Computed values

## Nb2CuLaO7Br (P4/mmm)
r²SCAN+U results
energy above hull: 38 meV/atom
density: 5.42 g/cm³

## Fe2W Laves phase
r²SCAN results
shear modulus: 120 GPa
Young's modulus: 307 GPa

## Zr2Se (P6_3/mmc), (10-13) slab
r²SCAN results
surface energy: 1.56 J/m²

## high-temperature hexagonal BaAl2O4 (0001)/orthorhombic GeS (100) interface
r²SCAN+rVV10 results
work of separation: 0.730 J/m²
shortest distance across: 1.92 Å
interface dipole: -2.75 eV

## PaRb4O5 (I4)
r²SCAN results
site moments (Pa): 0.07 μB

## Ni2PdPtCr2 (P4/mmm)
r²SCAN results
remark: not the ground state; doubtful
density of states within about 0.2 eV of the Fermi level: 0.974 states/eV per atom
shear modulus (Hill average): 102.8 GPa
Young's modulus (Hill average): 271.0 GPa
elastic constant C11: 448.1 GPa
elastic constant C12: 111.8 GPa
elastic constant C13: 200.4 GPa

## NbPrRa2O6 (C2/m)
r²SCAN results
remark: 4f levels left out
energy above hull: 0.0 meV/atom
density: 7.81 g/cm³
formation energy with spin-orbit coupling: -3.200 eV/atom

## C8H6Cl2LiN2O5 (P-1)
r²SCAN+rVV10 shifted to the HSE06 gap results
calculated onset above band gap: 0.01 eV
onset of direct absorption at 10 per μm: 1.26 eV
direct absorption at 589 nm: 0.00 per μm
efficiency of an ideal solar cell 0.5 μm thick by direct absorption: 12.4 %

## Al3RhSc4 (P4/mmm)
r²SCAN results
nearest neighbours (Sc–Rh): 2.80 Å
nearest neighbours (Sc–Al): 2.91 Å

## Al2Zn3SeS5 (R3)
r²SCAN results
isochoric specific heat at 298 K: 0.494 J/(g K)

## MnWO4 (P21/c)
HSE06 results
calculated least direct gap: 0.84 eV
calculated band gap with spin-orbit coupling: 0.83 eV

## amorphous HfO2, interstitial H, mean over sites
r²SCAN results
remark: the same calculation in HSE06 failed its lab check; a learned potential made the glass
transition level above valence band (+1/0): 4.07 eV
transition level above valence band (0/-1): 1.68 eV
transition level above valence band (+1/-1): 2.88 eV